Pt₃Fe₅ (I4/mmm, No. 139) by PBEsol → total spin moment 14.63 μB per formula unit